r²SCAN+rVV10 gives Ca₃Se₂S in Immm, no. 71 (absolute temperature 600 K) a κL ∥ a (within one 100 nm grain) of 3.8 W/(m·K), a lattice thermal conductivity κL of an individual 100 nm crystallite along the b axis of 4.2 W/(m·K) and a lattice thermal conductivity κL of an individual 100 nm crystallite along the c axis of 3.0 W/(m·K).